compound	space group	case	theory	midgap formation energy [eV]
AgAlTeSe	I212121	F on Te's site, in the growth that favours it most	r2SCAN+rVV10 with HSE06 band edges	2.21